Calculated properties

Task: estimate the PET-OMat-S (machine-learned potential) result for Co4GeNiRu3Si3 [Pm, monoclinic] (remark: doubtful: the cell and its end members may not have kept one structure).
Answer: mixing energy relative to Ru4Co4Si3Ge and Ni4Co4Si3Ge in the Pm structure 5.715 meV per atom